MnKCs2F6 (space group #225); RPBE; cell volume per atom: 21.3 Å3/atom
titanium nitride bromide/platinum diselenide heterobilayer; r²SCAN+rVV10 with HSE06 band edges (remark: this method failed a lab check: barrier for holes); valence-band edge of PtSe2 above that of TiNBr: 1.10 eV
GaAg2MgBa (space group #44); r2SCAN; modulus of the magnesium nuclear quadrupole coupling e²Qq/h: 4.33 MHz; highest zero-field quadrupole resonance frequency of the Mg nuclei: 1.21 MHz; gallium electric field gradient (V_zz): -4.83 ×10²¹ V/m²; quadrupole asymmetry parameter for gallium: 0.67; modulus of the gallium nuclear quadrupole coupling e²Qq/h: 20.0 MHz; highest zero-field quadrupole resonance frequency of the Ga nuclei: 10.7 MHz
amorphous hafnium oxide covered by AlSr; r²SCAN with HSE06 band edges (remark: a learned potential made the glass; doubtful); p-type barrier height: 4.569 eV